Crystal, Symmetry, Functional, Electronic contribution to the relative permittivity at the HSE06 level
TiTeSe2O8, Ibca, "HSE06, on the structure from r2SCAN+rVV10", 4.66